Calculated properties

Formula  Symmetry  Functional  Volume-normalized absorption cross section of a small nanosphere in water (400–700 nm) [μm²/μm³]  Volume-normalized absorption cross section of a small nanosphere in water (700–1350 nm) [μm²/μm³]
Fe3Ni  I4/mmm  r²SCAN  16  5.2